DFT results

r²SCAN gives Zn₆Ca₂Ge₃ (space group P-62m, no. 189) an electrical resistivity at 300 K of 57.0 μΩ-cm.
r²SCAN predicts that Ga₂Mg₆N (space group Fm-3m, no. 225) has an electrical resistivity at 300 K of 17.5 μΩ-cm.
r²SCAN predicts that VMoN (space group Imma) has an electrical resistivity at 300 K of 39.6 μΩ-cm.
r²SCAN predicts that Pd₂PtTi (space group Cmcm, no. 63) (at the lattice parameters of TiPtNi₂) has an electrical resistivity at 300 K of 18.5 μΩ-cm.
r²SCAN predicts that SrAg2Al5 (space group Immm) has an electrical resistivity at 300 K of 13.0 μΩ-cm.
r²SCAN gives Nb2CTeSe (space group P3m1) an electrical resistivity at 300 K of 100.0 μΩ-cm.
r²SCAN predicts that Ti2NbSb (space group P4/mmm) has an electrical resistivity at 300 K of 27.0 μΩ-cm.
PBEsol predicts that AlWTiC (space group P-3m1, no. 164) has an electrical resistivity at 300 K of 19.2 μΩ-cm.
r²SCAN gives LaZnGa6 (space group P4/mmm) an electrical resistivity at 300 K of 17.0 μΩ-cm.
PBEsol gives AlAg₂Sr₂ (space group Immm, no. 71) an electrical resistivity at 300 K of 26.8 μΩ-cm.
r²SCAN predicts that B19 PtNb has an electrical resistivity at 300 K of 18.1 μΩ-cm.
PBEsol gives ZnAu (space group P2₁3, no. 198) an electrical resistivity at 300 K of 11.8 μΩ-cm. Experiment gives ZnAu (Pm-3m) a resistivity of 7.9 μΩ cm (298 K).
r²SCAN predicts that In₃Cu₈Y (space group R3m, no. 160) has an electrical resistivity at 300 K of 15.0 μΩ-cm.
r²SCAN gives CoTi₃Zr₃Se₂ (space group P-62m, no. 189) an electrical resistivity at 300 K of 66.2 μΩ-cm.
PBEsol + SOC predicts that W₇Ti (space group Im-3m, no. 229) has an electrical resistivity at 300 K of 6.2 μΩ-cm.
r²SCAN gives WZrNb (space group Imma, no. 74) an electrical resistivity at 300 K of 42.9 μΩ-cm.